- tungsten ruthenium nickel silicide (WRuNiSi3) (#160): PET-OMat-S (machine-learned potential) elastic constant C44 65.91 GPa, Hill-averaged Poisson ratio 0.384, vL (polycrystal) 5.307 km s⁻¹, transverse acoustic velocity vT in polycrystalline form 2.301 km s⁻¹, θD from the mean sound velocity 314.6 K
- dhcp Sm (P63/mmc): DFT-r2SCAN volumetric mass density 7.38 g/cm^3 [experiment: Sm (phase not stated): density = 7.54 g/cm³ (one of several solid forms)]